Computed values

DFT-PBEsol predicts that Ag₃Ni₂ [I4/mmm] has a unit cell volume of 141.4 Å³ and a number of formula units Z of 2.

DFT (r2SCAN) gives Ti₃SrSiN₂ [P4/nmm] a cell volume of 220.4 Å³ and a number of atoms in the cell of 14.

DFT-PBEsol gives ScYRb₂Se₂S₂ [P2/m] a cell volume (Z = 1) of 212.7 Å³.

DFT (r2SCAN) predicts that SnAg₂YS₄ [I4̄m2] has a volume of the conventional unit cell of 339.8 Å³ and a number of atoms in the cell of 16.